r2SCAN run on Ca2ScAg3 (P4/mmm) finished: principal EFG component V_zz at the Ca site = -1.03 ×10²¹ V/m², (V_xx − V_yy)/V_zz at the Ca site = 0.00, Ca NQCC (absolute value) = 1.02 MHz, highest nuclear quadrupole resonance frequency of calcium = 0.218 MHz, principal EFG component V_zz at the Sc site = 1.52 ×10²¹ V/m², (V_xx − V_yy)/V_zz at the Sc site = 0.00
r2SCAN+U run on Mn2IrO6 (Pnnm, No. 58) finished: principal EFG component V_zz at the Mn site = 3.54 ×10²¹ V/m², Mn NQCC (absolute value) = 28.3 MHz, highest nuclear quadrupole resonance frequency of manganese = 8.45 MHz
r2SCAN run on MgFe2 (P63/mmc, No. 194) finished: principal EFG component V_zz at the Mg site = 0.02 ×10²¹ V/m²
r2SCAN run on CaAu4Zn2Sn (R-3m, No. 166) finished: principal EFG component V_zz at the Ca site = -0.25 ×10²¹ V/m², (V_xx − V_yy)/V_zz at the Ca site = 0.00, Ca NQCC (absolute value) = 0.242 MHz, highest nuclear quadrupole resonance frequency of calcium = 0.052 MHz, principal EFG component V_zz at the Zn site = 7.26 ×10²¹ V/m², (V_xx − V_yy)/V_zz at the Zn site = 0.00
r2SCAN+U run on NaLaNiWO6 (P21/m, No. 11) finished: principal EFG component V_zz at the Na site = -0.57 ×10²¹ V/m², (V_xx − V_yy)/V_zz at the Na site = 0.18, Na NQCC (absolute value) = 1.44 MHz, highest nuclear quadrupole resonance frequency of sodium = 0.724 MHz, principal EFG component V_zz at the La site = -12.0 ×10²¹ V/m², (V_xx − V_yy)/V_zz at the La site = 0.69
r2SCAN run on Fe3PdAl4 (P2/m, No. 10) finished: principal EFG component V_zz at the Pd site = 4.49 ×10²¹ V/m², (V_xx − V_yy)/V_zz at the Pd site = 0.45, Pd NQCC (absolute value) = 71.6 MHz, highest nuclear quadrupole resonance frequency of palladium = 20.7 MHz
r2SCAN+U run on Ti4CO5 (C2/m, No. 12) finished: principal EFG component V_zz at the C site = -0.38 ×10²¹ V/m², (V_xx − V_yy)/V_zz at the C site = 0.38
r2SCAN run on Mn3FeIr12 (P4/mmm) finished: principal EFG component V_zz at the Fe site = -0.89 ×10²¹ V/m², (V_xx − V_yy)/V_zz at the Fe site = 0.00
r2SCAN run on Ca6ScS8 (Fm-3m) finished: principal EFG component V_zz at the Ca site = 0.60 ×10²¹ V/m², (V_xx − V_yy)/V_zz at the Ca site = 0.89, Ca NQCC (absolute value) = 0.594 MHz, highest nuclear quadrupole resonance frequency of calcium = 0.116 MHz, principal EFG component V_zz at the Sc site = 0.00 ×10²¹ V/m²
r2SCAN run on La8NiRh2C (P2/m) finished: principal EFG component V_zz at the Ni site = 3.03 ×10²¹ V/m², (V_xx − V_yy)/V_zz at the Ni site = 0.61, Ni NQCC (absolute value) = 11.9 MHz, highest nuclear quadrupole resonance frequency of nickel = 6.28 MHz, principal EFG component V_zz at the Rh site = 4.79 ×10²¹ V/m², (V_xx − V_yy)/V_zz at the Rh site = 0.60
r2SCAN run on Ti3MoSn2 (Cmmm, No. 65) finished: principal EFG component V_zz at the Mo site = -1.02 ×10²¹ V/m², (V_xx − V_yy)/V_zz at the Mo site = 0.05, Mo NQCC (absolute value) = 0.544 MHz, highest nuclear quadrupole resonance frequency of molybdenum = 0.163 MHz, principal EFG component V_zz at the Sn site = -4.78 ×10²¹ V/m², (V_xx − V_yy)/V_zz at the Sn site = 0.62
r2SCAN run on Pd12Cu6Sn (R-3, No. 148) finished: principal EFG component V_zz at the Cu site = 0.75 ×10²¹ V/m², (V_xx − V_yy)/V_zz at the Cu site = 0.75, Cu NQCC (absolute value) = 3.96 MHz, highest nuclear quadrupole resonance frequency of copper = 2.16 MHz, principal EFG component V_zz at the Sn site = 0.60 ×10²¹ V/m², (V_xx − V_yy)/V_zz at the Sn site = 0.00
r2SCAN+rVV10 run on RbCuWS4 (P21/m, No. 11) finished: principal EFG component V_zz at the Rb site = -0.89 ×10²¹ V/m², (V_xx − V_yy)/V_zz at the Rb site = 0.24, Rb NQCC (absolute value) = 2.88 MHz, highest nuclear quadrupole resonance frequency of rubidium = 1.45 MHz, principal EFG component V_zz at the Cu site = -1.65 ×10²¹ V/m², (V_xx − V_yy)/V_zz at the Cu site = 0.26
r2SCAN+U run on Ho2CuB8O16 (Pbam, No. 55) finished: principal EFG component V_zz at the Cu site = -18.4 ×10²¹ V/m², (V_xx − V_yy)/V_zz at the Cu site = 0.09, Cu NQCC (absolute value) = 98.0 MHz, highest nuclear quadrupole resonance frequency of copper = 49.0 MHz
r2SCAN run on Sc3GaC (Pm-3m) finished: principal EFG component V_zz at the Sc site = -11.1 ×10²¹ V/m², (V_xx − V_yy)/V_zz at the Sc site = 0.00, Sc NQCC (absolute value) = 59.1 MHz, highest nuclear quadrupole resonance frequency of scandium = 12.7 MHz, principal EFG component V_zz at the Ga site = 0.00 ×10²¹ V/m², principal EFG component V_zz at the C site = 0.00 ×10²¹ V/m²
r2SCAN run on Ta3Mo2Ir (Cmmm, No. 65) finished: principal EFG component V_zz at the Mo site = -4.68 ×10²¹ V/m², (V_xx − V_yy)/V_zz at the Mo site = 0.02, Mo NQCC (absolute value) = 2.49 MHz, highest nuclear quadrupole resonance frequency of molybdenum = 0.747 MHz
r2SCAN run on YScPtCu (Amm2) finished: principal EFG component V_zz at the Cu site = 5.01 ×10²¹ V/m², (V_xx − V_yy)/V_zz at the Cu site = 0.06, Cu NQCC (absolute value) = 26.7 MHz, highest nuclear quadrupole resonance frequency of copper = 13.3 MHz
r2SCAN run on HfZr4C4 (I4/m, No. 87) finished: principal EFG component V_zz at the Hf site = 48.3 ×10²¹ V/m², (V_xx − V_yy)/V_zz at the Hf site = 0.00, Hf NQCC (absolute value) = 3936 MHz, highest nuclear quadrupole resonance frequency of hafnium = 844 MHz, principal EFG component V_zz at the Zr site = 6.34 ×10²¹ V/m², (V_xx − V_yy)/V_zz at the Zr site = 0.17
r2SCAN run on GdReH9 (P63/mmc, No. 194) finished: principal EFG component V_zz at the Gd site = -15.8 ×10²¹ V/m², (V_xx − V_yy)/V_zz at the Gd site = 0.08, Gd NQCC (absolute value) = 485 MHz, highest nuclear quadrupole resonance frequency of gadolinium = 243 MHz, principal EFG component V_zz at the Re site = 2.07 ×10²¹ V/m², (V_xx − V_yy)/V_zz at the Re site = 0.54
r2SCAN run on LaRu2AlC (Cmcm, No. 63) finished: principal EFG component V_zz at the C site = -2.95 ×10²¹ V/m², (V_xx − V_yy)/V_zz at the C site = 0.12
r2SCAN+U run on copper oxychloride (P21/c, No. 14) finished: principal EFG component V_zz at the Cl site = 2.55 ×10²¹ V/m², (V_xx − V_yy)/V_zz at the Cl site = 0.54, Cl NQCC (absolute value) = 5.04 MHz, highest nuclear quadrupole resonance frequency of chlorine = 2.64 MHz
r2SCAN+rVV10 run on BiSb3Se6 (P21/m, No. 11) finished: principal EFG component V_zz at the Bi site = 12.7 ×10²¹ V/m², (V_xx − V_yy)/V_zz at the Bi site = 0.66, Bi NQCC (absolute value) = 129 MHz, highest nuclear quadrupole resonance frequency of bismuth = 20.8 MHz
r2SCAN+rVV10 run on La3SnN (Pm-3m, No. 221) finished: principal EFG component V_zz at the La site = -28.1 ×10²¹ V/m², (V_xx − V_yy)/V_zz at the La site = 0.00, La NQCC (absolute value) = 140 MHz, highest nuclear quadrupole resonance frequency of lanthanum = 30.0 MHz, principal EFG component V_zz at the Sn site = 0.00 ×10²¹ V/m², principal EFG component V_zz at the N site = 0.00 ×10²¹ V/m²
r2SCAN+rVV10 run on C12H13CuN3O8 (P-1, No. 2) finished: principal EFG component V_zz at the Cu site = -14.1 ×10²¹ V/m², (V_xx − V_yy)/V_zz at the Cu site = 0.13, Cu NQCC (absolute value) = 74.9 MHz, highest nuclear quadrupole resonance frequency of copper = 37.6 MHz
r2SCAN run on La3RuIn3Ge2 (P-62m, No. 189) finished: principal EFG component V_zz at the La site = -2.79 ×10²¹ V/m², (V_xx − V_yy)/V_zz at the La site = 0.22, La NQCC (absolute value) = 13.9 MHz, highest nuclear quadrupole resonance frequency of lanthanum = 2.97 MHz, principal EFG component V_zz at the Ru site = 0.82 ×10²¹ V/m², (V_xx − V_yy)/V_zz at the Ru site = 0.00
r2SCAN+rVV10 run on TmAgP2Se6 (P-31c, No. 163) finished: principal EFG component V_zz at the Ag site = -1.60 ×10²¹ V/m², (V_xx − V_yy)/V_zz at the Ag site = 0.00, principal EFG component V_zz at the P site = -0.024 ×10²¹ V/m², (V_xx − V_yy)/V_zz at the P site = 0.00, principal EFG component V_zz at the Se site = 44.6 ×10²¹ V/m², (V_xx − V_yy)/V_zz at the Se site = 0.13
r2SCAN run on MgIn2GaSn2 (Ibam, No. 72) finished: principal EFG component V_zz at the Mg site = -0.22 ×10²¹ V/m², (V_xx − V_yy)/V_zz at the Mg site = 0.74, Mg NQCC (absolute value) = 1.05 MHz, highest nuclear quadrupole resonance frequency of magnesium = 0.289 MHz, principal EFG component V_zz at the In site = -4.91 ×10²¹ V/m², (V_xx − V_yy)/V_zz at the In site = 0.36
r2SCAN run on HfPdGa (P-62m, No. 189) finished: principal EFG component V_zz at the Hf site = 8.22 ×10²¹ V/m², (V_xx − V_yy)/V_zz at the Hf site = 0.73, Hf NQCC (absolute value) = 669 MHz, highest nuclear quadrupole resonance frequency of hafnium = 135 MHz, principal EFG component V_zz at the Ga site = -3.23 ×10²¹ V/m², (V_xx − V_yy)/V_zz at the Ga site = 0.89
r2SCAN+rVV10 run on VMoTe4 (P-6m2, No. 187) finished: principal EFG component V_zz at the V site = -4.90 ×10²¹ V/m², (V_xx − V_yy)/V_zz at the V site = 0.00, V NQCC (absolute value) = 6.16 MHz, highest nuclear quadrupole resonance frequency of vanadium = 1.32 MHz, principal EFG component V_zz at the Mo site = -7.61 ×10²¹ V/m², (V_xx − V_yy)/V_zz at the Mo site = 0.00
r2SCAN run on SrScBS4 (P21/m, No. 11) finished: principal EFG component V_zz at the Sr site = -3.01 ×10²¹ V/m², (V_xx − V_yy)/V_zz at the Sr site = 0.84, Sr NQCC (absolute value) = 22.2 MHz, highest nuclear quadrupole resonance frequency of strontium = 3.48 MHz, principal EFG component V_zz at the Sc site = 3.28 ×10²¹ V/m², (V_xx − V_yy)/V_zz at the Sc site = 0.80
r2SCAN run on Ba3Ru2IrO9 (R-3m, No. 166) finished: principal EFG component V_zz at the Ru site = 1.08 ×10²¹ V/m², (V_xx − V_yy)/V_zz at the Ru site = 0.00, Ru NQCC (absolute value) = 12.0 MHz, highest nuclear quadrupole resonance frequency of ruthenium = 3.60 MHz
r2SCAN+rVV10 run on Tl4TiS4 (P21/c) finished: principal EFG component V_zz at the Ti site = 0.86 ×10²¹ V/m², (V_xx − V_yy)/V_zz at the Ti site = 0.63, Ti NQCC (absolute value) = 5.12 MHz, highest nuclear quadrupole resonance frequency of titanium = 1.05 MHz